DFT-r2SCAN predicts that Sr2MgO6H6 [No. 14] has a r2SCAN band gap without spin-orbit coupling of 5.31 eV.
DFT-r2SCAN predicts that RbBi(SeO4)2 [P-3] has a r2SCAN band gap without spin-orbit coupling of 3.84 eV.
DFT-r2SCAN gives Na5AuP2 [P63/mmc] a r2SCAN band gap without spin-orbit coupling of 0.72 eV.
DFT-r2SCAN predicts that CeNa3Cl7 [No. 8] has a r2SCAN band gap without spin-orbit coupling of 1.02 eV.